Calculated properties

When Cd₂Pb₂S₃Se in #156 is calculated with MACE-MPA-0 (machine-learned potential), the cell volume is 251.5 Å³, the number of formula units Z is 1 and the volume per atom is 31.44 Å³. We ran hybrid DFT (HSE06) on Cs2SnCl6 in P-3m1 and found that its cell volume is 300.8 Å³, its number of atoms in the cell is 9 and its volume per atom is 33.43 Å³. We ran hybrid DFT (HSE06) on KYSSe in #160 and found that its cell volume (hexagonal axes) is 329.6 Å³ and its number of atoms in the cell is 12. We ran N12 on Hf3Zn2CdGa6 in C2/m and found that its cell volume (24 atoms) is 396.6 Å³ and its volume per atom is 16.53 Å³. We ran r2SCAN+rVV10 on SrLaSb in #139 and found that its cell volume is 411.8 Å³ and its number of atoms in the cell is 12. We ran SevenNet-l3i5 (machine-learned potential) on BaWSb₂ in #139 and found that its cell volume (16 atoms) is 492.1 Å³ and its volume per atom is 30.76 Å³. We ran DFT-PBEsol on Ga₃Al₂P₄Sb in #5 and found that its cell volume (20 atoms) is 435.7 Å³. We ran DFT (r2SCAN) on Ba₅Sb₄ in #64 and found that its cell volume (36 atoms) is 1498 Å³. When LaAg₃Zn in #8 is calculated with r2SCAN+SOC, the cell volume (Z = 2) is 212.6 Å³. When B2 CoAl in Pm-3m is calculated with DFT (r2SCAN), the cell volume is 22.50 Å³ and the number of atoms in the cell is 2. We ran MACE-MPA-0 (machine-learned potential) on Pd5SnAs2 in Immm and found that its cell volume is 279.9 Å³ and its number of atoms in the cell is 16. We ran rev-vdW-DF2 on Sn₃TaSe₂ in #194 and found that its cell volume (12 atoms) is 302.2 Å³ and its volume per atom is 25.18 Å³. We ran DFT-PBEsol on Sr₂CuO₂Br in #166 and found that its cell volume (hexagonal axes) is 390.1 Å³ and its number of formula units Z is 3. We ran DFT-PBEsol on SnGeSi₁₀ in #8 and found that its cell volume (24 atoms) is 510.6 Å³ and its volume per atom is 21.28 Å³. We ran DFT (r2SCAN) on Tb₆Er₂YSc₃ in #12 and found that its cell volume (Z = 2) is 728.6 Å³. When YbIn2O(BO3)2 in C2 is calculated with DFT (r2SCAN), the cell volume (Z = 2) is 348.7 Å³. When In₂Ga₃As₄Sb in #160 is calculated with DFT (r2SCAN), the cell volume (hexagonal axes, 30 atoms) is 789.3 Å³. We ran DFT (r2SCAN) on Fe₅Rh₄Pt in #123 and found that its cell volume is 135.4 Å³, its number of atoms in the cell is 10 and its volume per atom is 13.54 Å³. We ran BLYP on Ca₃SiSe in #156 and found that its cell volume (5 atoms) is 155.2 Å³. We ran r2SCAN+rVV10 on InGaSe2 in Cm and found that its cell volume is 203.0 Å³ and its number of formula units Z is 2. When Zr₄CTe₅ in #12 is calculated with r2SCAN+rVV10, the cell volume (Z = 2) is 497.4 Å³. When In2Al2As2PSb in Amm2 is calculated with PET-OMAD-S (machine-learned potential), the cell volume (16 atoms) is 419.2 Å³. We ran DFT (LDA) on InGaSSe in #31 and found that its cell volume (8 atoms) is 177.1 Å³. When Ag2HfIrO5 in Pm is calculated with DFT (r2SCAN), the cell volume (Z = 8) is 955.4 Å³. We ran r2SCAN+rVV10 on Ag₂TaNbS₄ in #156 and found that its cell volume (8 atoms) is 143.3 Å³. We ran DFT (r2SCAN) on Sc2CuZn in P4/mmm and found that its cell volume (4 atoms) is 70.88 Å³. When TaTe₄ in #124 is calculated with PET-OMat-S (machine-learned potential), the cell volume is 299.9 Å³ and the number of atoms in the cell is 10. We ran r2SCAN+rVV10 on HfVO₄F in #85 and found that its cell volume is 186.5 Å³, its number of atoms in the cell is 14 and its volume per atom is 13.32 Å³. When MgZrIrNi in #216 is calculated with DFT (r2SCAN), the cell volume is 252.3 Å³, the number of atoms in the cell is 16 and the volume per atom is 15.77 Å³. When MgCdZnO₃ in #8 is calculated with DFT-PBEsol, the cell volume is 156.9 Å³, the number of formula units Z is 2 and the volume per atom is 13.08 Å³. When Ta₆Co₁₆Ge₇ in #225 is calculated with DFT (r2SCAN), the cell volume is 1451 Å³, the number of atoms in the cell is 116 and the volume per atom is 12.51 Å³. When Ca₈Zr₇TiF₄₈ in #225 is calculated with PBE0, the cell volume is 4936 Å³, the number of formula units Z is 4 and the volume per atom is 19.28 Å³.